Simulation summary

Pt$_{3}$ScO$_{6}$ in Cmmm, No. 65 was studied in r2SCAN meta-GGA, where its N(E$_{F}$) including spin-orbit coupling equals 0.27 per eV per atom and its cohesive energy with SOC equals 4.98 eV atom⁻¹.
Within r2SCAN meta-GGA, In$_{5}$Ga$_{5}$Sn in P$\bar{6}$m2, No. 187 is found to have a N(E$_{F}$) including spin-orbit coupling of 0.44 per eV per atom.
Within r2SCAN meta-GGA, Gd$_{3}$Pt$_{5}$ in P$\bar{6}$2m, No. 189 is found to have a N(E$_{F}$) including spin-orbit coupling of 0.39 per eV per atom.
Fe$_{2}$HfIn in Pmma, No. 51 was studied in r2SCAN meta-GGA, where its N(E$_{F}$) including spin-orbit coupling equals 0.53 per eV per atom.
Within r2SCAN+rVV10, chromium ditelluride (CrTe$_{2}$) in P6$_{3}$/mmc, No. 194 is found to have a N(E$_{F}$) including spin-orbit coupling of 0.45 per eV per atom.
La$_{6}$BiAs$_{5}$ in C2/m, No. 12 was studied in r2SCAN+rVV10, where its N(E$_{F}$) including spin-orbit coupling equals 0.07 per eV per atom.
Within r2SCAN meta-GGA, TaCoRhCu in Pmmm, No. 47 is found to have a N(E$_{F}$) including spin-orbit coupling of 0.16 per eV per atom and a cohesive energy with SOC of 5.55 eV atom⁻¹.
Within r2SCAN meta-GGA, Ag2AuF in P4/mmm is found to have a N(E$_{F}$) including spin-orbit coupling of 0.14 per eV per atom.
Within r2SCAN meta-GGA, Ca$_{3}$MgAu$_{6}$Ge$_{4}$ in Imm2, No. 44 is found to have a N(E$_{F}$) including spin-orbit coupling of 0.22 per eV per atom.
Within r2SCAN+rVV10, Gd$_{5}$Bi$_{3}$ in Pnma, No. 62 is found to have a N(E$_{F}$) including spin-orbit coupling of 0.34 per eV per atom.
Ta4Au2CN in P-3m1 was studied in r2SCAN meta-GGA, where its N(E$_{F}$) including spin-orbit coupling equals 0.43 per eV per atom.
Within r2SCAN meta-GGA, CrPt$_{12}$Sn$_{3}$ in P4/mmm, No. 123 is found to have a N(E$_{F}$) including spin-orbit coupling of 0.71 per eV per atom.
Sc$_{4}$Pd$_{2}$CuAu in R$\bar{3}$m, No. 166 was studied in r2SCAN meta-GGA, where its N(E$_{F}$) including spin-orbit coupling equals 0.64 per eV per atom.
Within r2SCAN+rVV10, Dy$_{6}$FeSb$_{2}$ in P$\bar{6}$2m, No. 189 (remark: 4f levels left out) is found to have a N(E$_{F}$) including spin-orbit coupling of 0.77 per eV per atom.
Li$_{3}$Ba$_{2}$MgBi$_{4}$ in P$\bar{4}$m2, No. 115 was studied in r2SCAN+rVV10, where its N(E$_{F}$) including spin-orbit coupling equals 0.09 per eV per atom.
Within r2SCAN meta-GGA, La$_{3}$Ni$_{2}$Au$_{2}$ in C2/m, No. 12 is found to have a N(E$_{F}$) including spin-orbit coupling of 0.70 per eV per atom.
BaAuIn in P$\bar{6}$2m, No. 189 was studied in r2SCAN meta-GGA, where its N(E$_{F}$) including spin-orbit coupling equals 0.62 per eV per atom.
FeCoIrZn in F$\bar{4}$3m, No. 216 was studied in r2SCAN meta-GGA, where its N(E$_{F}$) including spin-orbit coupling equals 0.57 per eV per atom and its cohesive energy with SOC equals 4.44 eV atom⁻¹.
Within r2SCAN meta-GGA, Ti$_{6}$InSb in Pm$\bar{3}$, No. 200 is found to have a N(E$_{F}$) including spin-orbit coupling of 0.67 per eV per atom.
Y$_{2}$FeRh$_{2}$Ir$_{2}$B$_{4}$ in Fmmm, No. 69 was studied in r2SCAN meta-GGA, where its N(E$_{F}$) including spin-orbit coupling equals 0.17 per eV per atom and its cohesive energy with SOC equals 6.21 eV atom⁻¹.
Within r2SCAN meta-GGA, CuSbS in Pmn2$_{1}$, No. 31 is found to have a N(E$_{F}$) including spin-orbit coupling of 0.35 per eV per atom.
Ta$_{5}$GaP$_{2}$ in I4/mcm, No. 140 was studied in r2SCAN meta-GGA, where its N(E$_{F}$) including spin-orbit coupling equals 0.43 per eV per atom.
Within r2SCAN meta-GGA, WPt$_{2}$Zn in P4/mmm, No. 123 is found to have a N(E$_{F}$) including spin-orbit coupling of 0.46 per eV per atom and a cohesive energy with SOC of 5.23 eV atom⁻¹.
Within r2SCAN meta-GGA, FeRh$_{4}$Pt$_{5}$ in Pmmm, No. 47 is found to have a N(E$_{F}$) including spin-orbit coupling of 1.48 per eV per atom and a cohesive energy with SOC of 5.23 eV atom⁻¹.
MgPtGa$_{5}$ in P4/mmm, No. 123 was studied in r2SCAN meta-GGA, where its N(E$_{F}$) including spin-orbit coupling equals 0.32 per eV per atom.
Within r2SCAN meta-GGA, GdIr2 in Fd-3m is found to have a N(E$_{F}$) including spin-orbit coupling of 0.67 per eV per atom.
Eu$_{3}$Pd$_{2}$Sn$_{2}$ in Pbcm, No. 57 was studied in r2SCAN meta-GGA, where its N(E$_{F}$) including spin-orbit coupling equals 1.18 per eV per atom.
Within r2SCAN meta-GGA, HfPdCu in I4mm is found to have a N(E$_{F}$) including spin-orbit coupling of 0.36 per eV per atom.
Sc$_{3}$Sn in I4/mmm, No. 139 was studied in r2SCAN meta-GGA, where its N(E$_{F}$) including spin-orbit coupling equals 0.95 per eV per atom.
Au$_{5}$Bi in Cmmm, No. 65 was studied in r2SCAN meta-GGA, where its N(E$_{F}$) including spin-orbit coupling equals 0.35 per eV per atom.
Within r2SCAN meta-GGA, Cr$_{2}$RhIr$_{5}$ in Amm2, No. 38 is found to have a N(E$_{F}$) including spin-orbit coupling of 0.80 per eV per atom and a cohesive energy with SOC of 5.72 eV atom⁻¹.
Within r2SCAN meta-GGA, AgGa11Sn in C2/m is found to have a N(E$_{F}$) including spin-orbit coupling of 0.36 per eV per atom.